| Crystal | Symmetry | System | Theory | Result |
|---|---|---|---|---|
| ordered Ga0.625Al0.375P0.25As0.75 | #6 | Cd_Ga (site 5 of 5), site fraction 1/10 | r²SCAN | lattice constant a 6.880 Å; lattice constant b 3.998 Å; lattice constant c 13.27 Å; mean distance from the doped site to its 4 nearest neighbours 2.556 Å; change in volume per atom 1.308 % |
| Hf4SSe7 | Pm | Nb substituting for Hf (site 3 of 4), 1 in 8 | r2SCAN+D3(BJ) | lattice constant a 6.431 Å; lattice constant b 3.714 Å; lattice constant c 12.33 Å; mean distance from the doped site to its 6 nearest neighbours 2.596 Å; change in volume per atom -1.602 % |
| ordered RuAs1.5P0.5 | #6 | (001)-plane biaxial strain: +1.2% | HSE06 | lattice constant a 5.389 Å; lattice constant b 2.973 Å; lattice constant c 6.075 Å; density 7.813 g/cm³; mean distance to the nearest neighbour 2.392 Å; shortest distance from As to its first shell of neighbours 2.414 Å |
| ordered BeHg2Te0.5Se2.5 | #8 | - | HSE06 | lattice constant a 7.229 Å; lattice constant b 12.36 Å; lattice constant c 6.828 Å; density 7.312 g/cm³; mean distance to the nearest neighbour 2.393 Å; β of the conventional cell 90.61 ° |